ordered SnS0.75Te0.25 [Amm2] | r2SCAN meta-GGA | cell volume V: 435.2 Å³ | number of atoms in the cell: 16
Cs2KAmCl6 [Fm-3m] | r2SCAN+rVV10 | cell volume V (Z = 4): 1408 Å³
Ru4RhAl5 [P4/m] | r2SCAN meta-GGA | cell volume V (Z = 1): 132.4 Å³
Pt4Au3Ag2Sn3 [P-3m1] | GGA-PBEsol | cell volume V: 208.8 Å³ | number of atoms in the cell: 12